Computed values

HSE06 gives SrBeAsH in P3m1, no. 156 an E_form of -0.81 eV per atom.